First-principles data

Calculations on SrLa<sub>2</sub>S<sub>2</sub>F<sub>4</sub> (I4/mmm) with r2SCAN meta-GGA yield an isochoric heat capacity (50 K) of 45.0 J/(mol K), an isochoric heat capacity (100 K) of 119.7 J/(mol K), an isochoric heat capacity (200 K) of 185.4 J/(mol K), an isochoric heat capacity (298 K) of 205.2 J/(mol K), an isochoric heat capacity (600 K) of 219.6 J/(mol K) and an isochoric heat capacity (1000 K) of 222.3 J/(mol K).
Calculations on Zn(IO3)2 (P21) with r2SCAN meta-GGA yield an isochoric heat capacity (50 K) of 42.3 J/(mol K), an isochoric heat capacity (100 K) of 91.8 J/(mol K), an isochoric heat capacity (200 K) of 146.7 J/(mol K), an isochoric heat capacity (298 K) of 175.5 J/(mol K), an isochoric heat capacity (600 K) of 207.9 J/(mol K) and an isochoric heat capacity (1000 K) of 217.8 J/(mol K).
With r2SCAN+U, we obtain for NiGeF6 (R-3) an isochoric heat capacity (50 K) of 22.4 J/(mol K), an isochoric heat capacity (100 K) of 67.2 J/(mol K), an isochoric heat capacity (200 K) of 128.8 J/(mol K), an isochoric heat capacity (298 K) of 158.4 J/(mol K), an isochoric heat capacity (600 K) of 187.2 J/(mol K) and an isochoric heat capacity (1000 K) of 195.2 J/(mol K).
With r2SCAN+rVV10, we obtain for Tl<sub>2</sub>BeBr<sub>4</sub> (P2<sub>1</sub>/m) an isochoric heat capacity (50 K) of 103.6 J/(mol K), an isochoric heat capacity (100 K) of 134.4 J/(mol K), an isochoric heat capacity (200 K) of 155.4 J/(mol K), an isochoric heat capacity (298 K) of 163.8 J/(mol K), an isochoric heat capacity (600 K) of 171.5 J/(mol K) and an isochoric heat capacity (1000 K) of 173.6 J/(mol K).
Calculations on Na<sub>3</sub>Y(CO<sub>3</sub>)<sub>3</sub> (Ama2) with r2SCAN meta-GGA yield an isochoric heat capacity (50 K) of 48 J/(mol K), an isochoric heat capacity (100 K) of 134 J/(mol K), an isochoric heat capacity (200 K) of 219 J/(mol K), an isochoric heat capacity (298 K) of 262 J/(mol K), an isochoric heat capacity (600 K) of 334 J/(mol K) and an isochoric heat capacity (1000 K) of 370 J/(mol K).
Calculations on CaFe<sub>3</sub>O(PO<sub>4</sub>)<sub>3</sub> (P2<sub>1</sub>/m) with r2SCAN+U yield an isochoric heat capacity (50 K) of 44 J/(mol K), an isochoric heat capacity (100 K) of 132 J/(mol K), an isochoric heat capacity (200 K) of 260 J/(mol K), an isochoric heat capacity (298 K) of 334 J/(mol K), an isochoric heat capacity (600 K) of 436 J/(mol K) and an isochoric heat capacity (1000 K) of 472 J/(mol K).
With r2SCAN+rVV10, we obtain for Rb<sub>2</sub>PtAs<sub>2</sub> (Cmcm) an isochoric heat capacity (50 K) of 69.0 J/(mol K), an isochoric heat capacity (100 K) of 100.5 J/(mol K), an isochoric heat capacity (200 K) of 117.0 J/(mol K), an isochoric heat capacity (298 K) of 121.0 J/(mol K), an isochoric heat capacity (600 K) of 124.0 J/(mol K) and an isochoric heat capacity (1000 K) of 124.5 J/(mol K).
With r2SCAN meta-GGA, we obtain for NaLi<sub>2</sub>PO<sub>4</sub> (Pnma) an isochoric heat capacity (50 K) of 16.0 J/(mol K), an isochoric heat capacity (100 K) of 48.8 J/(mol K), an isochoric heat capacity (200 K) of 102.4 J/(mol K), an isochoric heat capacity (298 K) of 134.4 J/(mol K), an isochoric heat capacity (600 K) of 176.0 J/(mol K) and an isochoric heat capacity (1000 K) of 189.6 J/(mol K).
Calculations on A15 Mo<sub>3</sub>Ga with r2SCAN meta-GGA yield an isochoric heat capacity (50 K) of 15.6 J/(mol K), an isochoric heat capacity (100 K) of 53.6 J/(mol K), an isochoric heat capacity (200 K) of 84.0 J/(mol K), an isochoric heat capacity (298 K) of 92.0 J/(mol K), an isochoric heat capacity (600 K) of 98.0 J/(mol K) and an isochoric heat capacity (1000 K) of 99.2 J/(mol K).
With r2SCAN+rVV10, we obtain for Nb<sub>2</sub>Se<sub>9</sub> (P-1) an isochoric heat capacity (50 K) of 90 J/(mol K), an isochoric heat capacity (100 K) of 175 J/(mol K), an isochoric heat capacity (200 K) of 239 J/(mol K), an isochoric heat capacity (298 K) of 257 J/(mol K), an isochoric heat capacity (600 K) of 270 J/(mol K) and an isochoric heat capacity (1000 K) of 273 J/(mol K).
Calculations on Dy<sub>3</sub>Ni<sub>13</sub>B<sub>2</sub> (P6/mmm) with r2SCAN meta-GGA yield an isochoric heat capacity (50 K) of 99 J/(mol K), an isochoric heat capacity (100 K) of 241 J/(mol K), an isochoric heat capacity (200 K) of 360 J/(mol K), an isochoric heat capacity (298 K) of 401 J/(mol K), an isochoric heat capacity (600 K) of 436 J/(mol K) and an isochoric heat capacity (1000 K) of 445 J/(mol K).
Calculations on La<sub>3</sub>SbO<sub>4</sub>Cl<sub>4</sub> (Pmm2) with r2SCAN meta-GGA yield an isochoric heat capacity (50 K) of 67 J/(mol K), an isochoric heat capacity (100 K) of 156 J/(mol K), an isochoric heat capacity (200 K) of 236 J/(mol K), an isochoric heat capacity (298 K) of 266 J/(mol K), an isochoric heat capacity (600 K) of 290 J/(mol K) and an isochoric heat capacity (1000 K) of 296 J/(mol K).
With r2SCAN+rVV10, we obtain for Zn2P2S6 (C2/m) an isochoric heat capacity (50 K) of 54 J/(mol K), an isochoric heat capacity (100 K) of 120 J/(mol K), an isochoric heat capacity (200 K) of 186 J/(mol K), an isochoric heat capacity (298 K) of 214 J/(mol K), an isochoric heat capacity (600 K) of 239 J/(mol K) and an isochoric heat capacity (1000 K) of 245 J/(mol K).
With r2SCAN meta-GGA, we obtain for NZP-type BaZr<sub>4</sub>(PO<sub>4</sub>)<sub>6</sub> an isochoric heat capacity (50 K) of 105 J/(mol K), an isochoric heat capacity (100 K) of 252 J/(mol K), an isochoric heat capacity (200 K) of 452 J/(mol K), an isochoric heat capacity (298 K) of 574 J/(mol K), an isochoric heat capacity (600 K) of 752 J/(mol K) and an isochoric heat capacity (1000 K) of 822 J/(mol K).
With r2SCAN meta-GGA, we obtain for Mg<sub>31</sub>ZnO<sub>32</sub> (Pm-3m) an isochoric heat capacity (50 K) of 32 J/(mol K), an isochoric heat capacity (100 K) of 262 J/(mol K), an isochoric heat capacity (200 K) of 858 J/(mol K), an isochoric heat capacity (298 K) of 1178 J/(mol K), an isochoric heat capacity (600 K) of 1472 J/(mol K) and an isochoric heat capacity (1000 K) of 1549 J/(mol K).
Calculations on NaSrCrF6 (P21/c) with r2SCAN+U yield an isochoric heat capacity (50 K) of 44.1 J/(mol K), an isochoric heat capacity (100 K) of 99.9 J/(mol K), an isochoric heat capacity (200 K) of 163.8 J/(mol K), an isochoric heat capacity (298 K) of 190.8 J/(mol K), an isochoric heat capacity (600 K) of 215.1 J/(mol K) and an isochoric heat capacity (1000 K) of 220.5 J/(mol K).
With r2SCAN meta-GGA, we obtain for Bi<sub>3</sub>Al<sub>5</sub>S<sub>12</sub> (Ia-3d) an isochoric heat capacity (50 K) of 110 J/(mol K), an isochoric heat capacity (100 K) of 244 J/(mol K), an isochoric heat capacity (200 K) of 388 J/(mol K), an isochoric heat capacity (298 K) of 442 J/(mol K), an isochoric heat capacity (600 K) of 484 J/(mol K) and an isochoric heat capacity (1000 K) of 494 J/(mol K).
With r2SCAN meta-GGA, we obtain for Bi2Ge3O9 (P63/m) an isochoric heat capacity (50 K) of 66 J/(mol K), an isochoric heat capacity (100 K) of 133 J/(mol K), an isochoric heat capacity (200 K) of 216 J/(mol K), an isochoric heat capacity (298 K) of 262 J/(mol K), an isochoric heat capacity (600 K) of 319 J/(mol K) and an isochoric heat capacity (1000 K) of 337 J/(mol K).
Calculations on BaCaMgSbAs (Cmc2<sub>1</sub>) with r2SCAN+rVV10 yield an isochoric heat capacity (50 K) of 49.0 J/(mol K), an isochoric heat capacity (100 K) of 88.5 J/(mol K), an isochoric heat capacity (200 K) of 113.0 J/(mol K), an isochoric heat capacity (298 K) of 119.0 J/(mol K), an isochoric heat capacity (600 K) of 123.0 J/(mol K) and an isochoric heat capacity (1000 K) of 124.0 J/(mol K).
Calculations on GaCr<sub>5</sub>Se<sub>8</sub> (F-43m) with r2SCAN meta-GGA yield an isochoric heat capacity (50 K) of 88 J/(mol K), an isochoric heat capacity (100 K) of 211 J/(mol K), an isochoric heat capacity (200 K) of 302 J/(mol K), an isochoric heat capacity (298 K) of 326 J/(mol K), an isochoric heat capacity (600 K) of 343 J/(mol K) and an isochoric heat capacity (1000 K) of 347 J/(mol K).
With r2SCAN meta-GGA, we obtain for SrNiOS (P4/nmm) an isochoric heat capacity (50 K) of 22.4 J/(mol K), an isochoric heat capacity (100 K) of 51.6 J/(mol K), an isochoric heat capacity (200 K) of 80.4 J/(mol K), an isochoric heat capacity (298 K) of 90.0 J/(mol K), an isochoric heat capacity (600 K) of 97.2 J/(mol K) and an isochoric heat capacity (1000 K) of 98.8 J/(mol K).
Calculations on CaMg(TeO<sub>3</sub>)<sub>2</sub> (C2/c) with r2SCAN meta-GGA yield an isochoric heat capacity (50 K) of 48 J/(mol K), an isochoric heat capacity (100 K) of 97 J/(mol K), an isochoric heat capacity (200 K) of 160 J/(mol K), an isochoric heat capacity (298 K) of 194 J/(mol K), an isochoric heat capacity (600 K) of 232 J/(mol K) and an isochoric heat capacity (1000 K) of 243 J/(mol K).
With r2SCAN+U, we obtain for Mg<sub>2</sub>CrV<sub>3</sub>O<sub>8</sub> (R-3) an isochoric heat capacity (50 K) of 15 J/(mol K), an isochoric heat capacity (100 K) of 69 J/(mol K), an isochoric heat capacity (200 K) of 186 J/(mol K), an isochoric heat capacity (298 K) of 253 J/(mol K), an isochoric heat capacity (600 K) of 321 J/(mol K) and an isochoric heat capacity (1000 K) of 339 J/(mol K).
Calculations on TaO2 (I41/a) with r2SCAN meta-GGA yield an isochoric heat capacity (50 K) of 9.0 J/(mol K), an isochoric heat capacity (100 K) of 24.3 J/(mol K), an isochoric heat capacity (200 K) of 45.9 J/(mol K), an isochoric heat capacity (298 K) of 57.6 J/(mol K), an isochoric heat capacity (600 K) of 69.3 J/(mol K) and an isochoric heat capacity (1000 K) of 72.9 J/(mol K).
With r2SCAN meta-GGA, we obtain for Pr<sub>2</sub>Te<sub>4</sub>O<sub>11</sub> (C2/c) an isochoric heat capacity (50 K) of 78 J/(mol K), an isochoric heat capacity (100 K) of 173 J/(mol K), an isochoric heat capacity (200 K) of 282 J/(mol K), an isochoric heat capacity (298 K) of 337 J/(mol K), an isochoric heat capacity (600 K) of 396 J/(mol K) and an isochoric heat capacity (1000 K) of 413 J/(mol K).
Calculations on Cu3Mg2SbO6 (R-3c) with r2SCAN meta-GGA yield an isochoric heat capacity (50 K) of 42 J/(mol K), an isochoric heat capacity (100 K) of 95 J/(mol K), an isochoric heat capacity (200 K) of 179 J/(mol K), an isochoric heat capacity (298 K) of 227 J/(mol K), an isochoric heat capacity (600 K) of 277 J/(mol K) and an isochoric heat capacity (1000 K) of 290 J/(mol K).
With r2SCAN+rVV10, we obtain for PtSnS<sub>4</sub> (C2/m) an isochoric heat capacity (50 K) of 25.8 J/(mol K), an isochoric heat capacity (100 K) of 66.6 J/(mol K), an isochoric heat capacity (200 K) of 115.8 J/(mol K), an isochoric heat capacity (298 K) of 132.6 J/(mol K), an isochoric heat capacity (600 K) of 145.2 J/(mol K) and an isochoric heat capacity (1000 K) of 148.2 J/(mol K).
Calculations on Cu<sub>2</sub>ZnGeTe<sub>2</sub>S<sub>2</sub> (Fmm2) with r2SCAN meta-GGA yield an isochoric heat capacity (50 K) of 68.0 J/(mol K), an isochoric heat capacity (100 K) of 129.6 J/(mol K), an isochoric heat capacity (200 K) of 175.2 J/(mol K), an isochoric heat capacity (298 K) of 187.2 J/(mol K), an isochoric heat capacity (600 K) of 196.8 J/(mol K) and an isochoric heat capacity (1000 K) of 198.4 J/(mol K).
With r2SCAN meta-GGA, we obtain for Y<sub>2</sub>ZrO<sub>5</sub> (Pnma) an isochoric heat capacity (50 K) of 16.0 J/(mol K), an isochoric heat capacity (100 K) of 57.6 J/(mol K), an isochoric heat capacity (200 K) of 124.0 J/(mol K), an isochoric heat capacity (298 K) of 156.8 J/(mol K), an isochoric heat capacity (600 K) of 187.2 J/(mol K) and an isochoric heat capacity (1000 K) of 194.4 J/(mol K).
Calculations on Li8PbO6 (R-3) with r2SCAN meta-GGA yield an isochoric heat capacity (50 K) of 22 J/(mol K), an isochoric heat capacity (100 K) of 82 J/(mol K), an isochoric heat capacity (200 K) of 207 J/(mol K), an isochoric heat capacity (298 K) of 276 J/(mol K), an isochoric heat capacity (600 K) of 345 J/(mol K) and an isochoric heat capacity (1000 K) of 363 J/(mol K).
With r2SCAN+rVV10, we obtain for NiIn2Se4 (P1) an isochoric heat capacity (50 K) of 67.9 J/(mol K), an isochoric heat capacity (100 K) of 121.8 J/(mol K), an isochoric heat capacity (200 K) of 157.5 J/(mol K), an isochoric heat capacity (298 K) of 166.6 J/(mol K), an isochoric heat capacity (600 K) of 172.2 J/(mol K) and an isochoric heat capacity (1000 K) of 173.6 J/(mol K).
With r2SCAN meta-GGA, we obtain for Na2PtF6 (P321) an isochoric heat capacity (50 K) of 45.0 J/(mol K), an isochoric heat capacity (100 K) of 99.9 J/(mol K), an isochoric heat capacity (200 K) of 161.1 J/(mol K), an isochoric heat capacity (298 K) of 188.1 J/(mol K), an isochoric heat capacity (600 K) of 213.3 J/(mol K) and an isochoric heat capacity (1000 K) of 220.5 J/(mol K).